compound  space group  method  result
ZnCl2  R-3m  rev-vdW-DF2  unit cell volume (hexagonal axes) 190.3 Å³; number of formula units Z 3
Ba2Ti13O22  Cc  r2SCAN+U  cell volume V 1712 Å³; number of atoms in the cell 148
Ba₄SrCdBi₄  I222, #23  PBEsol  conventional cell volume (Z = 2) 822.0 Å³
CaAg2Zn2  I4/mmm  PET-MAD-S 1.6 (machine-learned potential)  volume of the unit cell (Z = 2) 199.8 Å³
Au₅Al  P6̄2m, #189  PBEsol  unit cell volume 99.74 Å³; number of atoms in the cell 6; volume per atom 16.62 Å³
ordered Zn₀.₅Cd₀.₅Ga₂O₄  C2/m, #12  PBEsol  volume of the conventional unit cell (28 atoms) 303.8 Å³
Cs3Ge3BrCl8  Amm2  r2SCAN+rVV10  cell volume V 922.8 Å³; number of atoms in the cell 30
C₂₂H₂₂Ag₂N₈O₆S₂  P1̄, #2  r2SCAN+rVV10  unit cell volume (62 atoms) 620.0 Å³
Ca₃V₂O₇  I4/mmm, #139  PBEsol  conventional cell volume 268.4 Å³; number of atoms in the cell 24; volume per atom 11.18 Å³
KIn5S8  C2/m  r2SCAN  unit cell volume 670.9 Å³; number of formula units Z 2
C₁₆H₄F₆P₂Te₂  P1̄, #2  r2SCAN+D3(BJ)  conventional cell volume 401.0 Å³; number of atoms in the cell 30
Ba₂CuAl  R3m, #160  HSE06  conventional cell volume (hexagonal axes) 493.1 Å³; number of formula units Z 3
MgSnO₂  Pmm2, #25  r2SCAN+rVV10  unit-cell volume (12 atoms) 199.8 Å³
V3Te  Pm-3n  PET-OMAD-S (machine-learned potential)  unit cell volume (8 atoms) 114.8 Å³; volume per atom 14.35 Å³
Pt  P6₃/mmc, #194  r2SCAN  unit cell volume (6 atoms) 91.92 Å³
NpCl3  P63/m  PBEsol  conventional cell volume (Z = 2) 192.7 Å³; volume per atom 24.09 Å³
HfRh₂Au  P4/mmm, #123  r2SCAN  conventional cell volume (4 atoms) 63.16 Å³; volume per atom 15.79 Å³
YLuAu4O8  I-4  r2SCAN  unit-cell volume 355.9 Å³; number of atoms in the cell 28
HfZr₃Se₈  P4̄3m, #215  PBEsol  cell volume 277.8 Å³; number of formula units Z 1
CoSiN₂  P6₃/mmc, #194  HSE06  unit cell volume 76.52 Å³; number of atoms in the cell 8; volume per atom 9.564 Å³
YCd4AsO4  P4/mmm  SevenNet-l3i5 (machine-learned potential)  volume of the unit cell (Z = 1) 173.0 Å³; volume per atom 17.30 Å³
La4Zn3W3O18  C2  HSE06  unit cell volume 1475 Å³; number of formula units Z 4; volume per atom 13.17 Å³
V₂Ni  Fmmm, #69  HSE06  unit cell volume (Z = 4) 143.8 Å³
CuCoS₂  P6₃/mmc, #194  WC  volume of the conventional unit cell 124.3 Å³; number of atoms in the cell 8